[r2SCAN+U] La4NiAl3O12 (space group I4/mmm): conduction-band effective mass = 5.60 m0
[r2SCAN+U] tetragonal thallium manganese chromium fluoride (Tl₂MnCrF₆) (space group I4/mmm, #139): conduction-band effective mass = 0.48 m0
[r2SCAN] monoclinic AsO₄Pd (space group C2/c, #15): conduction-band effective mass = 16.00 m0
[r2SCAN] monoclinic calcium platinum oxide (Ca₂Pt₃O₈) (space group C2/m, #12): conduction-band effective mass = 2.10 m0
[r2SCAN] SrTa2S4O2 (space group C2) (remark: doubtful): conduction-band effective mass = 1.40 m0
[r2SCAN+rVV10] Cs2Ti2S9 (space group R3): conduction-band effective mass = 2.80 m0
[HSE06 with spin-orbit coupling where it matters, over all directions] monoclinic gallium aluminum rhodium oxide (Ga₂AlRhO₆) (space group P2₁/m, #11), carriers: electrons: conduction-band effective mass = 1.02 m0
[GAM] rhombohedral La₂MgS₆Si (space group R-3, #148): conduction-band effective mass = 1.57 m0